With r2SCAN+rVV10, we obtain for HgBr<sub>2</sub> (No. 62) a magnetic moment per formula unit of 0.00 μB. With PBE+U, we obtain for Mg<sub>2</sub>Fe<sub>9</sub>ZnO<sub>16</sub> (No. 21) (remark: another spin order may be lower) a M<sub>tot</sub> per f.u. of 4.00 μ_B. With HSE06, we obtain for NaLi<sub>2</sub>Sb (No. 225) a magnetic moment of 0.00 μB/formula unit. Calculations on Pb7ZnGa16Te16Se16 (P1) with PBEsol yield a magnetic moment of 0.00 μB/formula unit.